Computed values

- H$_2$CoO$_2$ (#12): rVV10 cell volume 81.81 Å³, number of formula units Z 2
- Ga$_3$Ni$_2$Mg$_4$ (#12): r2SCAN cell volume (18 atoms) 298.3 Å³